Simulation summary

Q: What does DFT (PBEsol) give for Li2PtZn (F-43m)?
A: The atomic volume is 13.4 Å^3/atom.

Q: What does r2SCAN meta-GGA give for BaFeH8 (Amm2)?
A: The atomic volume is 9.9 Å^3/atom.

Task: estimate the r2SCAN+rVV10 result for SrBeGe (P6₃/mmc, #194).
Answer: atomic volume 21.8 Å^3/atom

Task: estimate the r2SCAN+rVV10 result for Y₂MgRuCl (P4/nmm, #129) (spin-unpolarized).
Answer: atomic volume 22.8 Å^3/atom

Task: estimate the r2SCAN+U result for Cr5O12 (P622).
Answer: atomic volume 14.8 Å^3/atom

Q: What does HSE06 hybrid DFT give for LiAlSe₂ (I4̄2d, #122)?
A: The atomic volume is 23.3 Å^3/atom.

Q: What does r2SCAN+rVV10 give for La2ZnO4 (I4/mmm)?
A: The atomic volume is 13.7 Å^3/atom.

Q: What does r2SCAN+U give for CoFe₂RuO₆ (R3, #146)?
A: The atomic volume is 10.4 Å^3/atom.